DFT results

crystal  symmetry  system  experimental value  functional  remark  result
F₆FeY  C2/m, No. 12  -  -  r²SCAN+U+rVV10 shifted to the HSE06 gap  -  onset of direct absorption at 1 per μm 5.63 eV; computed onset above band gap 0.36 eV; onset of direct absorption at 10 per μm 6.12 eV; direct absorption at 589 nm 0.00 per μm; efficiency of an ideal solar cell 0.5 μm thick by direct absorption 0.0 %
Cs2Zn2AsP  C2/m  -  -  r²SCAN-L  -  hole mass (harmonic mean over directions) 0.162 m_e
AsSSi  P1̄, No. 2  -  -  r²SCAN and r²SCAN+rVV10  -  static permittivity 8.1
BaTe  Immm, No. 71  -  BaTe (Fm-3m): density 5.13 g/cm³ (298 K), cohesive energy 707 kJ/mol (heats of formation)  r²SCAN+rVV10  -  density 5.61 g/cm³; energy above competing phases 129 meV/atom; cohesive energy 4.33 eV/atom
Ga₄NbV₂  I4/mmm, No. 139  -  -  r²SCAN  metallic, and in good metals electrons carry most of the heat  bulk over shear modulus 1.44; longitudinal sound speed 5.95 km/s; transverse sound speed 3.57 km/s; mean sound speed 3.95 km/s; Debye temperature 477 K; minimum lattice thermal conductivity 1.2 W/(m K)
cubic ZnS (110)/tetragonal SnO₂ (100) interface  -  -  -  r²SCAN+rVV10  -  work of separation 0.39 J/m²; shortest distance across 2.03 Å; interface dipole -0.37 eV
Ga₄Mg₃Pd₂  C2/m, No. 12  -  -  r²SCAN  metallic, and in good metals electrons carry most of the heat  bulk over shear modulus 2.65; longitudinal sound speed 4.59 km/s; transverse sound speed 2.30 km/s; mean sound speed 2.58 km/s; Debye temperature 299 K; minimum lattice thermal conductivity 0.78 W/(m K)
LiO₆RuSc₂  P2₁/c, No. 14  -  -  r²SCAN  -  computed band gap 1.37 eV
AlMnSi  I4mm, No. 107  -  -  r²SCAN  -  energy above hull 29 meV/atom; cohesive energy 4.12 eV/atom; density 5.13 g/cm³
CsAlMo2O8  P-3m1  holes  -  r²SCAN + spin-orbit coupling  -  Seebeck coefficient at 900 K (doping 1e+18 per cm³) 830 μV/K; Seebeck coefficient at 900 K (doping 1e+19 per cm³) 631 μV/K; Seebeck coefficient at 900 K (doping 1e+20 per cm³) 434 μV/K; Seebeck coefficient at 900 K (doping 1e+21 per cm³) 244 μV/K
Ba₂HfO₄  I4/mmm, No. 139  Oᵢ, defect formation energy minimized over growth conditions  -  r²SCAN with HSE06 band edges  -  formation energy with Fermi level at valence band top (charge 0) 1.57 eV; formation energy with Fermi level at valence band top (charge -1) 4.38 eV; formation energy with Fermi level at valence band top (charge -2) 6.52 eV
GaIn₃P₂Sb₂  C2, No. 5  -  -  LMBJ  -  computed band gap 0.86 eV
AlHfPd₅  P4/mmm, No. 123  -  -  r²SCAN  -  resistivity times mean free path along worst axis 28.7 ×10⁻¹⁶ Ω m²
Rh₂W  Pnma, No. 62  -  -  r²SCAN  -  interband ε2 (3 eV) 32; interband ε2 (5 eV) 12
BaCu₂S₃SeTi  P1, No. 1  -  -  PET-OMat-S (machine-learned potential)  -  volume 23.8 Å³/atom
Sr2BN2F  Pnma  Sr vacancy, site 4c at 0.18 0.25 0.52  -  DD-RSH-CAM  -  transition level above valence band (+2/+1) 1.08 eV; transition level below conduction band (+2/+1) 3.92 eV; transition level above valence band (+1/-1) 1.21 eV; transition level below conduction band (+1/-1) 3.79 eV; transition level above valence band (-1/-2) 1.58 eV; transition level below conduction band (-1/-2) 3.42 eV
FeGa₂Rh  I4/mmm, No. 139  j: 0.65, double counting: fixed, bands: r2scan, kelvin: 600  -  r²SCAN+DMFT at 600 K with J = 0.65 eV and a fixed double counting  -  magnetic ions' share of the states at the poorer edge of the gap by DMFT, taken as 0 if there is no gap or a wide band sets it 0.00 %
AlCTaTi  P6₃mc, No. 186  -  -  GGA-PBEsol  -  density of states within about 0.2 eV of the Fermi level 0.342 states/eV per atom
N₄Si₂V  P6₃/mmc, No. 194  j: 0.2, double counting: fixed, bands: r2scan, kelvin: 600  -  r²SCAN+DMFT at 600 K with J = 0.2 eV and a fixed double counting  -  magnetic ions' share of the states at the poorer edge of the gap by DMFT, taken as 0 if there is no gap or a wide band sets it 0.00 %
Nb₅Si₃ contact on Si (111), with interfacial Te  -  -  -  r²SCAN  -  interface energy 1.41 J/m²
Fe7Ir  Im-3m  -  -  r²SCAN  -  rms displacement along one axis at 298 K (Fe) 0.067 Å; rms displacement along one axis at 298 K (Ir) 0.056 Å
HfNW₂  P4/nmm, No. 129  -  -  GGA-PBEsol  -  energy of formation -0.88 eV/atom
LaPdSn  P6̄2m, No. 189  -  -  r²SCAN  -  superconducting temperature at other mu star (0.10) 0.00 K; superconducting temperature at other mu star (0.16) 0.00 K
Cd₃La₂Y  P3̄m1, No. 164  -  -  PET-MAD-S 1.6 (machine-learned potential)  -  energy of formation -0.37 eV/atom
Ge₂La₂Sc  P4/mbm, No. 127  -  -  r²SCAN  -  states at the Fermi level 0.53 per eV per atom
CaCr₂O₈Sc  I4̄m2, No. 119  -  -  r²SCAN+U  -  field gradient Vzz (Ca) 1.60 ×10²¹ V/m²; field gradient's asymmetry (Ca) 0.00; quadrupole coupling size (Ca) 1.58 MHz; highest NQR line (Ca) 0.338 MHz; field gradient Vzz (Sc) 3.64 ×10²¹ V/m²; field gradient's asymmetry (Sc) 0.00
B₃CCo₈  P422, No. 89  -  -  SevenNet-l3i5 (machine-learned potential)  without LO-TO splitting  top optical phonon 531 cm-1
CsAlTe2  I4/mcm  -  -  r²SCAN  -  lowest optical phonon at the zone centre (negative if imaginary) 40.45 cm⁻¹; mean lattice thermal conductivity at 300 K 1.517 W/(m K); lattice thermal conductivity across the c axis at 300 K 0.649 W/(m K); lattice thermal conductivity along the c axis at 300 K 3.252 W/(m K); mean lattice thermal conductivity at 300 K with a single isotope of each element 1.528 W/(m K)
α-TiNBr  Pmmn  electrons  -  HSE06 + spin-orbit coupling  -  highest power factor over relaxation time (300 K) 6.8 ×10¹⁰ W/(m K² s); highest power factor over relaxation time (600 K) 12 ×10¹⁰ W/(m K² s); highest power factor over relaxation time (900 K) 17 ×10¹⁰ W/(m K² s)
La₂Pd₂Se  R3̄m, No. 166  -  -  r²SCAN+rVV10  -  mean Bader charge (La) 1.65 e; mean Bader charge (Pd) -0.97 e; mean Bader charge (Se) -1.36 e
AgPd₃Ti₈  P4/mmm, No. 123  -  -  r²SCAN  -  states at the Fermi level 0.61 per eV per atom
BeGeLi₂S₄  I4̄, No. 82  -  -  r²SCAN  -  elastic constant (C11) 80.7 GPa; elastic constant (C12) 27.9 GPa; elastic constant (C13) 44.6 GPa; elastic constant (C33) 68.8 GPa; elastic constant (C44) 42.1 GPa; elastic constant (C66) 28.4 GPa